| Compound | Space group | Case | Theory | Energy of substitution [eV] |
|---|---|---|---|---|
| Ta2PdSe6 | C2/m | S substituting for Se (site 2 of 3), 1 in 18 | rVV10 | -0.50 |
| K2Sc2Bi2Se | I4/mmm, No. 139 | Cl_Se, 1 in 5 | PET-OMat-S (machine-learned potential) | -0.09 |